r²SCAN+rVV10 run on Na2ZrSn2O7 (P-1) finished: cell volume V (Z = 2) = 335.3 Å³
DFT (LDA) run on ThRh3 (Pm-3m) finished: cell volume (Z = 1) = 65.91 Å³, volume per atom = 16.48 Å³
DFT-PBEsol run on Sn5C4Ge (R3m) finished: volume of the unit cell (hexagonal axes) = 542.7 Å³, number of atoms in the cell = 30, volume per atom = 18.09 Å³
DFT-PBE run on BaRh2Ge2 (I4/mmm) finished: volume of the unit cell (10 atoms) = 215.9 Å³, volume per atom = 21.59 Å³
r²SCAN+rVV10 run on LaSnTaO6 (P21/c) finished: cell volume V = 474.1 Å³, number of formula units Z = 4, volume per atom = 13.17 Å³
HSE06+D3 run on Be2P2Se6 (P-1) finished: unit cell volume = 205.9 Å³, number of atoms in the cell = 10
DFT-r2SCAN run on Ca2ZrNi9 (R-3m) finished: unit cell volume (hexagonal axes) = 492.1 Å³, number of atoms in the cell = 36, volume per atom = 13.67 Å³
optB88-vdW run on HfSnSe2Te2 (Pm) finished: cell volume (6 atoms) = 184.6 Å³, volume per atom = 30.76 Å³
DFT-PBE run on Pb3SSe2 (P-3m1) finished: unit cell volume (Z = 1) = 174.3 Å³
DFT-HSE06 run on pyrite-type zinc peroxide finished: unit cell volume = 116.5 Å³, number of formula units Z = 4
RPBE run on hexagonal WC (P-6m2) finished: unit cell volume (2 atoms) = 21.26 Å³, volume per atom = 10.63 Å³
DFT-PBEsol run on Hg4Zn2Se5Te (P3m1) finished: unit-cell volume = 332.2 Å³, number of atoms in the cell = 12
r²SCAN+rVV10 run on ZrTi2Pt2NiGe3 (Cm) finished: volume of the conventional unit cell = 309.6 Å³, number of atoms in the cell = 18
DFT (LDA) run on gold (Fm-3m) finished: unit cell volume = 66.62 Å³, number of atoms in the cell = 4, volume per atom = 16.66 Å³
DFT (LDA) run on CsPtO6I (P312) finished: volume of the conventional unit cell = 152.7 Å³, number of formula units Z = 1
DFT-HSE06 run on Nb5Cr (P4/mmm) finished: conventional cell volume (Z = 1) = 100.2 Å³
DFT-HSE06 run on Hf3O3N2 (Cmcm) finished: volume of the unit cell = 447.0 Å³, number of formula units Z = 4
DFT-r2SCAN run on HoTiSi (P4/nmm) finished: cell volume = 121.8 Å³, number of atoms in the cell = 6
DFT-PBE run on cesium thallium trichloride (Fm-3m) finished: volume of the unit cell = 1458 Å³, number of formula units Z = 8
DFT-HSE06 run on Mg2Zn3TeS4 (I-4m2) finished: volume of the conventional unit cell = 456.6 Å³, number of atoms in the cell = 20
PBE+U run on NaVSeO4 (P-3m1) finished: unit cell volume (14 atoms) = 193.2 Å³
DFT-r2SCAN run on Li2Tl (Cmcm) finished: unit cell volume (Z = 4) = 227.4 Å³
SevenNet-0 (machine-learned potential) run on InScO3 (P63/mmc) finished: unit cell volume = 132.3 Å³, number of formula units Z = 2, volume per atom = 13.23 Å³
MACE-MPA-0 (machine-learned potential) run on vanadium digermanide (I4/mmm) finished: unit cell volume = 89.26 Å³, number of atoms in the cell = 6
DFT-r2SCAN run on Hf2W2CN2 (Imm2) finished: volume of the unit cell = 170.2 Å³, number of atoms in the cell = 14
r²SCAN+rVV10 run on RbAu4Te2 (P-3m1) finished: cell volume V (7 atoms) = 197.8 Å³
rVV10 run on C4H7N3Se2 (P21/c) (remark: doubtful: the cells may differ in a second way, such as a distortion that only some of them made, so their differences needn't come from the stated change) finished: volume of the unit cell = 748.2 Å³, number of formula units Z = 4
DFT-PBEsol run on silver hexacyanocobaltate(III) (C2/m) finished: unit cell volume (32 atoms) = 520.6 Å³
DFT-PBEsol run on CuNbO3 (Cmcm) finished: conventional cell volume = 433.2 Å³, number of formula units Z = 8
DFT-r2SCAN run on RhPt2Zn8 (Immm) finished: unit cell volume (Z = 2) = 315.9 Å³
DFT (LDA) run on Sc3AlO6 (R3) finished: unit cell volume (hexagonal axes, Z = 3) = 312.0 Å³, volume per atom = 10.40 Å³
DFT-HSE06 run on cadmium hafnate (R-3) finished: unit cell volume (hexagonal axes, 30 atoms) = 393.9 Å³